Calculated properties

Sc2SeS in R3m
functional: Boltzmann transport with scattering in proportion to the density of states (r2SCAN's bands fitted to HSE06's, with spin-orbit coupling)
thermopower of the undoped material at 300 K with DOS-proportional scattering: -7 μV K⁻¹
n-type Seebeck coefficient S (n = 10²⁰ cm⁻³, T = 300 K, scattering rate ∝ DOS): -4 μV K⁻¹
thermopower at p = 10²⁰ cm⁻³ and T = 300 K with a scattering rate proportional to the density of states: -10 μV K⁻¹